DFT results

We ran DFT-PBEsol on hafnium tetraboride [P4/mbm] and found that its unit cell volume is 181.8 Å³ and its number of formula units Z is 4.
We ran DFT-PBEsol on full-Heusler LuPd2Sn and found that its unit cell volume (16 atoms) is 290.4 Å³ and its volume per atom is 18.15 Å³.
When SrZrAs2O8 [C2/m] is calculated with MACE-MPA-0 (machine-learned potential), the unit cell volume is 381.1 Å³ and the number of formula units Z is 2.
When tin zirconium selenide (SnZrSe4) [I-4] is calculated with DFT-PBE, the unit cell volume (Z = 2) is 415.7 Å³.
When VReSe2Te2 [P-6m2] is calculated with rev-vdW-DF2, the unit cell volume (6 atoms) is 137.1 Å³.
When the Mg-Lu-Cu-Ag compound MgLuCu3Ag [R3m] is calculated with hybrid DFT (HSE06), the unit cell volume (hexagonal axes) is 300.5 Å³, the number of atoms in the cell is 18 and the volume per atom is 16.69 Å³.
When Ni4SiGe3 [Pm] is calculated with DFT-PBE, the unit cell volume is 106.8 Å³ and the number of atoms in the cell is 8.
We ran hybrid DFT (HSE06) on the Ag-Cu-Al compound AgCuAl4 [P4/mmm] and found that its unit cell volume is 103.5 Å³ and its number of formula units Z is 1.
When lead copper oxide (Pb4CuO5) [P21/m] is calculated with DFT (r2SCAN), the unit cell volume (Z = 2) is 411.4 Å³.
When indium sodium oxide (InNaO) [P4/mmm] is calculated with DFT-PBE, the unit cell volume is 52.68 Å³ and the number of atoms in the cell is 3.
When ruthenium zinc phosphide (Ru4ZnP2) [Pnma] is calculated with DFT (r2SCAN), the unit cell volume (28 atoms) is 373.0 Å³.
When Sc3BO6 [Cmc21] is calculated with DFT (r2SCAN), the unit cell volume is 403.2 Å³ and the number of formula units Z is 4.
When polar orthorhombic zirconia is calculated with PET-MAD-S 1.6+D3(BJ) (machine-learned potential), the unit cell volume (12 atoms) is 135.3 Å³.
When Cu2CdPbS2Se2 [C2] is calculated with DFT-PBEsol, the unit cell volume is 369.4 Å³ and the number of formula units Z is 2.
When the Hf-Rh-Au compound Hf2RhAu3 [P4mm] is calculated with PET-OMat-S (machine-learned potential), the unit cell volume is 108.3 Å³ and the number of atoms in the cell is 6.
We ran PBE+D3 on bcc cesium and found that its unit cell volume (2 atoms) is 219.7 Å³.
When Ag7MnTiV7O8F32 [P1] is calculated with HSEsol, the unit cell volume (56 atoms) is 734.2 Å³ and the volume per atom is 13.11 Å³.
When Fr5NbS4Cl2 [Amm2] is calculated with r2SCAN+rVV10, the unit cell volume (24 atoms) is 991.2 Å³.
When CuLi2InF6 [R3] is calculated with hybrid DFT (HSE06), the unit cell volume (hexagonal axes, Z = 3) is 348.6 Å³.
We ran DFT (r2SCAN) on the Ti-Mo-W-Ni compound Ti4MoWNi2 [P4/mmm] and found that its unit cell volume is 117.1 Å³ and its number of formula units Z is 1.
When lithium bismuth telluride (Li3BiTe) [P4/nmm] is calculated with r2SCAN+rVV10, the unit cell volume is 233.9 Å³ and the number of formula units Z is 2.
When Al3PAs2 [I-4m2] is calculated with DFT (r2SCAN), the unit cell volume is 264.5 Å³ and the number of atoms in the cell is 12.
When Pt4Ge3Si [Pm] is calculated with DFT (r2SCAN), the unit cell volume is 128.7 Å³, the number of atoms in the cell is 8 and the volume per atom is 16.09 Å³.
When the Al-Ga compound Al4Ga [I4/m] is calculated with hybrid DFT (HSE06), the unit cell volume (10 atoms) is 165.5 Å³.
When zirconium molybdenum tin sulfide (ZrMoSn2S8) [C2/m] is calculated with r2SCAN+D3(BJ)-ATM+SOC, the unit cell volume (24 atoms) is 546.7 Å³.
We ran DFT (r2SCAN) on the Ti-Mo compound TiMo2 [Fd-3m] and found that its unit cell volume (Z = 8) is 404.4 Å³.
When Fe4(P4O13)(PO4)(P2O7) [P-1] is calculated with r2SCAN+U, the unit cell volume (70 atoms) is 885.5 Å³.
We ran PET-OMAD-S (machine-learned potential) on Pb3SeTe2 [P-3m1] and found that its unit cell volume (Z = 1) is 190.4 Å³ and its volume per atom is 31.73 Å³.
We ran HSE06+D3 on C2H4N2Te2 [P21/c] and found that its unit cell volume (20 atoms) is 330.2 Å³.
We ran rev-vdW-DF2 on PdAs6H12O4 [C2/m] (remark: doubtful: two programs disagree under rev-vdW-DF2) and found that its unit cell volume (46 atoms) is 661.2 Å³.
We ran r2SCAN+rVV10 on K4SeBr2 [R-3m] and found that its unit cell volume (hexagonal axes, 21 atoms) is 854.1 Å³.
We ran r2SCAN+U on MnTeO5 [P21/c] and found that its unit cell volume is 290.6 Å³ and its number of formula units Z is 4.